compound & space group & system & method & remark & result \\
\hline
Cu$_{3}$RhSc$_{4}$ & No. 47 & - & r2SCAN & metallic, and in good metals electrons carry most of the heat & bulk/shear modulus ratio 2.56; P-wave velocity V$_{P}$ 5.28 km s⁻¹; S-wave velocity V$_{S}$ 2.67 km s⁻¹; average sound velocity 3.00 km s⁻¹; T$_{D}$ 348 K; minimum lattice contribution to the thermal conductivity 0.90 W/(m·K) \\
Sn$_{3}$RuY$_{3}$Ge$_{2}$ & No. 189 & +0.75% [1-100] uniaxial strain & r2SCAN & - & mean transverse strain ε$_{trans}$ -0.557 % \\
ZnBa$_{2}$ & No. 139 & - & r²SCAN+rVV10+SOC & - & N(E) within ~0.4 eV of E$_{F}$ 0.909 states/eV per atom \\
HfGe$_{2}$ contact on c-BN (001) & - & - & r²SCAN with HSE06 band edges & this method failed its lab check & n-SBH 4.18 eV; p-SBH 1.61 eV \\